| Crystal | Symmetry | Method | Result |
|---|---|---|---|
| CsAuC2 | P42/mmc | r²SCAN-L | unit-cell volume 236.1 Å³; number of formula units Z 2 |
| Si9O17 | Immm, #71 | r2SCAN | cell volume (Z = 4) 1862 Å³ |
| Ge5S6 | R-3m, #166 | rev-vdW-DF2 | cell volume (hexagonal axes, 33 atoms) 652.7 Å³ |
| tantalum molybdenum telluride (TaMoTe4) | Pmn21, #31 | r2SCAN | unit cell volume (12 atoms) 322.4 Å³; volume per atom 26.87 Å³ |
| Sn3CSi12 | Fmm2, #42 | PET-MAD-S 1.6 (machine-learned potential) | unit cell volume (64 atoms) 1333 Å³; volume per atom 20.83 Å³ |
| Ba2(CN2)Br2 | C2/m, #12 | r2SCAN | unit-cell volume 375.5 Å³; number of formula units Z 2; volume per atom 26.82 Å³ |
| cesium mercury thallium telluride (CsHg2TlTe4) | I222, #23 | PBEsol | conventional cell volume 625.2 Å³; number of formula units Z 2 |
| Pb3ZnSTe2Se | Pm | PET-OMAD-S (machine-learned potential) | unit-cell volume (8 atoms) 238.3 Å³ |
| calcium nickel carbide (CaNiC) | P42/mmc, #131 | r2SCAN | unit-cell volume 94.37 Å³; number of atoms in the cell 6 |
| La2Au2GeIn | P3m1, #156 | rSCAN | volume of the conventional unit cell 151.6 Å³; number of atoms in the cell 6 |
| potassium thallium indium bromide (KTl2InBr4) | P2/m, #10 | PBEsol | conventional cell volume 280.0 Å³; number of atoms in the cell 8 |
| Sn2Ge2SeTe3 | Cm | PET-OMat-S (machine-learned potential) | volume of the unit cell 475.4 Å³; number of formula units Z 2 |
| titanium zirconium oxide (TiZrO4) | I-4m2, #119 | PET-OMat-S (machine-learned potential) | cell volume 157.7 Å³; number of formula units Z 2 |
| CeZn2Al2 | I4/mmm | r2SCAN | unit cell volume 192.2 Å³; number of formula units Z 2 |
| NiGeTeO6 | P42nm, #102 | HSE06 | unit-cell volume (Z = 2) 183.6 Å³; volume per atom 10.20 Å³ |
| epsilon-ZrH2 | I4/mmm | r2SCAN | unit cell volume (6 atoms) 54.90 Å³ |